DFT results

Nb₆VW (Amm2) by r2SCAN -> plasma energy ħω_p 4.36 eV, v_F,rms 3.60 ×10⁵ m/s, ρλ 10.4 ×10⁻¹⁶ Ω m², ω_p,min 3.92 eV, maximum plasma frequency 4.63 eV, electrical resistivity times electron mean free path (ρ·λ) for transport along the best axis 9.60 ×10⁻¹⁶ Ω m²
B1 TaC (1 0 0) surface by r2SCAN -> vacuum work function 3.60 eV; vs expt.: TaC (Fm-3m): work function = 3.8 eV
Ca₄P₆O₁₉ (P1̄) by r2SCAN -> E above hull 1 meV atom⁻¹, cohesive energy per atom 5.68 eV per atom, volumetric mass density 2.89 g cm⁻³
VRhGe (P4/nmm) by HSE06 -> calculated energy gap 0.00 eV
La₂MgNi₄Si₃ (P4̄m2) by r2SCAN -> ε_1 at 633 nm -0.07, ε_2 at 633 nm 14
InAl2B2As5 (Cm), (010) surface, 7.5 Å film by HISS -> surface ionisation energy 5.88 eV
Ba2TiSe5 (P21/c) by HSE06 -> calculated minimum vertical gap between the valence and conduction bands 2.32 eV, calculated E_gap with SO coupling 2.29 eV
MoPdPt (Imm2) by r2SCAN -> elastic stiffness constant C11 452 GPa, elastic stiffness constant C12 221 GPa, elastic stiffness constant C13 124 GPa, elastic stiffness constant C22 390 GPa, elastic stiffness constant C23 207 GPa, elastic stiffness constant C33 468 GPa
Ir₄PtAl₅ (P4/mmm) by r2SCAN -> shortest Ir–Al bond length 2.58 angstrom, shortest Pt–Al bond length 2.69 angstrom
43.9Al₂O₃–56.1HfO₂ glass (mol%) by r2SCAN+rVV10 (remark: a learned potential made the glass) -> harmonic lattice specific heat C_V at 100 K 0.142 J g⁻¹ K⁻¹, harmonic lattice specific heat C_V at 150 K 0.229 J g⁻¹ K⁻¹, harmonic lattice specific heat C_V at 200 K 0.304 J g⁻¹ K⁻¹, harmonic lattice specific heat C_V at 250 K 0.364 J g⁻¹ K⁻¹, harmonic lattice specific heat C_V at 300 K 0.411 J g⁻¹ K⁻¹, harmonic lattice specific heat C_V at 400 K 0.473 J g⁻¹ K⁻¹
BaZnAs2 (I4/mmm) by r2SCAN+rVV10 (remark: metallic, and in good metals electrons carry most of the heat) -> B/G 1.52, longitudinal sound velocity 4.18 km/s, S-wave velocity V_S 2.48 km/s, v_m 2.74 km/s, Debye temperature T_D 281 K, κ_L,min 0.60 W/(m K)
MgAl₃SiP₅ (C222₁), temperature: 300 by r2SCAN+rVV10 -> κ_ph ∥ c (300 K, BTE, r2SCAN) 42.65 W/(m K)
NaAgGa2Te4 (I-4), -0.75% biaxial strain in the (001) plane by PBEsol -> atomic volume 31.6 A^3/atom
Li₃V₅O₁₀ (P1̄) by r2SCAN+U -> site magnetic moment (max.) 1.48 Bohr magnetons, saturation magnetic polarisation J_s 0.00 T, E(lowest non-FM order) − E(FM) -17 meV per magnetic atom
Y₄N₂SeS₂ (C2/m) by r2SCAN -> phonon free energy at 50 K 45 meV atom⁻¹, phonon free energy at 100 K 43 meV atom⁻¹, phonon free energy at 200 K 29 meV atom⁻¹, phonon free energy at 298 K 5 meV atom⁻¹, phonon free energy at 600 K -107 meV atom⁻¹, phonon free energy at 1000 K -314 meV atom⁻¹
Na₂SbBr₅ (C2) by r2SCAN+rVV10 -> Sb 5s orbital occupancy per atom 1.9, DOS-weighted average of E − E_VBM over occupied Sb 5s states -7.71 eV, Sb 5p orbital occupancy per atom 2.2, Br 4p orbital occupancy per atom 5.5, DOS-weighted average of E − E_VBM over occupied Br 4p states -1.88 eV